First-principles data

r²SCAN shifted to the HSE06 gap gives K3PaV2O8 [C2/m, #12] a computed onset above band gap of 0.14 eV, an onset of direct absorption at 10 per μm of 2.74 eV, a direct absorption at 589 nm of 0.00 per μm and an efficiency of an ideal solar cell 0.5 μm thick by direct absorption of 8.4 %. DFT-HSE06 gives Cs2CaMgAs2 [Ibam, #72] a computed least direct gap of 2.30 eV and a computed band gap with spin-orbit coupling of 2.04 eV. DFT-r2SCAN predicts that Zn3B7O13Cl [R3c] has a distance to the next valence band of 0.00 eV. DFT-r2SCAN gives Ti10Ga3Sb3 [P-62m, #189] a mean Bader charge (Ti) of 1.02 e, a mean Bader charge (Ga) of -1.61 e and a mean Bader charge (Sb) of -1.79 e.